Simulation summary

At the harmonic phonons (r2SCAN+U, with PBEsol+U's Born charges) level, Li5Mn2O2F5 [I4/mmm] shows an ω_upper/ω_lower of the lowest-lying phonon gap (r2SCAN+U, 1 if none) of 1, a zero-point vibrational energy (ZPVE) calculated with r2SCAN+U of 53.7 meV per atom, a phonon entropy at 298 K calculated with r²SCAN+U of 304 J/(mol K) and a phonon heat capacity at 298 K in the harmonic approximation (r2SCAN+U) of 293 J/(mol K).